Calculated properties

r2SCAN meta-GGA run on Cu3 In1 La3 (Cmcm) finished: imaginary dielectric function ε2 (interband only) at 3 eV = 7.5, imaginary dielectric function ε2 (interband only) at 5 eV = 6.5
r2SCAN meta-GGA run on Al8 La3 Sc1 (P3m1) finished: imaginary dielectric function ε2 (interband only) at 0.5 eV = 85, imaginary dielectric function ε2 (interband only) at 0.75 eV = 51, imaginary dielectric function ε2 (interband only) at 1 eV = 40, imaginary dielectric function ε2 (interband only) at 1.25 eV = 35, imaginary dielectric function ε2 (interband only) at 1.5 eV = 31, imaginary dielectric function ε2 (interband only) at 2 eV = 31